First-principles data

Q: What does r²SCAN+rVV10 give for ordered La3SbTe0.5S1.5 (No. 12)?
A: The mean interband ε2 from 800 to 2500 nm is 17.